Computed values

formula & theory & result \\
\hline
SnS containing 10^19.3 Na atoms/cm³, grown at 400 °C and anion richness 1 (0 = anion-poor, 1 = anion-rich) & our DFT code (r²SCAN) & log10 of the p-type carrier density in 1/cm³ 19.82; acceptor transition level relative to the VBM 0.00141 eV; log10 of the compensating charge concentration in cm⁻³ 12.11; thermodynamic supersaturation -0.249 eV \\
WS2 containing 10^18.4 Nb atoms/cm³, grown at 900 °C and anion richness 0 (0 = anion-poor, 1 = anion-rich) & VASP (PBEsol with hybrid band edges) & log10 of the p-type carrier density in 1/cm³ 17.27; thermodynamic supersaturation -0.590 eV \\
4H-SiC crystal grown at 1900 °C (anion share 0.8) with Al incorporated at 10^19.05 cm⁻³ & HSE06 defect energies with PBEsol corrections in mass action & log10 of the p-type carrier density in 1/cm³ 17.87; log10 of the compensating charge concentration in cm⁻³ 14.66; solid solubility as log10(atoms/cm³) 19.91; thermodynamic supersaturation -0.688 eV \\
sample of GaSe grown at 575 °C (anion share 1) with 10^17.25 Cd and 10^16 O dopant atoms per cubic centimeter & our DFT code (r²SCAN) & log10 of the p-type carrier density in 1/cm³ 16.93; acceptor transition level relative to the VBM 0.124 eV; thermodynamic supersaturation 0.205 eV \\
GaAs with 20% GaP, doped with 10^16.7 cm⁻³ Zn, grown at 1000 °C with anion share 0.4 & VASP (PBEsol with hybrid band edges) & log10 of the p-type carrier density in 1/cm³ 16.69; thermodynamic supersaturation -1.46 eV \\
CdTe, doped with 10^17.4 cm⁻³ As, grown at 420 °C with anion share 0.2 & HSE (33% exact exchange) defect energies in mass action & log10 of the p-type carrier density in 1/cm³ 17.13; solid solubility as log10(atoms/cm³) 17.23; thermodynamic supersaturation 0.0419 eV \\
SnSe with 35% SnS, doped with 10^19.86 cm⁻³ Na, grown at 480 °C with anion share 1 & VASP (PBEsol with hybrid band edges) & log10 of the p-type carrier density in 1/cm³ 19.86; log10 of the compensating charge concentration in cm⁻³ 15.1; solid solubility as log10(atoms/cm³) 20.07; thermodynamic supersaturation -0.0777 eV \\
CuGaO2 with Mg impurities at 10^20.7 cm⁻³, obtained under growth conditions of T = 800 °C, anion share 1 and Cu share 1 & our DFT code (r²SCAN) & log10 of the p-type carrier density in 1/cm³ 19.69; acceptor transition level relative to the VBM 0.452 eV; log10 of the compensating charge concentration in cm⁻³ 14.37 \\